First-principles data

We ran r2SCAN on GaZr2(PO4)3 (space group R-3c) and found that its conventional cell volume (hexagonal axes, 108 atoms) is 1595 Å³.
When Ta3Co3Ge2Si (space group P-6) is calculated with RPBE, the unit cell volume (Z = 1) is 127.9 Å³ and the volume per atom is 14.21 Å³.
We ran SevenNet-l3i5 (machine-learned potential) on ordered Na2S0.5Se0.5 (space group P4/mmm) and found that its cell volume V is 151.4 Å³, its number of atoms in the cell is 6 and its volume per atom is 25.24 Å³.
We ran r2SCAN on Zr4TaWTc4C5 (space group P4mm) and found that its unit cell volume (Z = 2) is 400.2 Å³.
We ran r2SCANh on the calcium molybdenum oxide Ca3MoO6 (space group P21/c) and found that its unit cell volume is 254.0 Å³, its number of formula units Z is 2 and its volume per atom is 12.70 Å³.
When La3In4 intermetallic (space group Cmcm) is calculated with r2SCAN, the volume of the conventional unit cell (28 atoms) is 868.6 Å³.
We ran MACE-MPA-0 (machine-learned potential) on the mercury lead telluride HgPbTe2 (space group P-4m2) and found that its unit cell volume is 173.0 Å³, its number of atoms in the cell is 4 and its volume per atom is 43.25 Å³.
We ran MS0 on Sc3MgO (space group Pm-3m) and found that its cell volume V (5 atoms) is 91.12 Å³.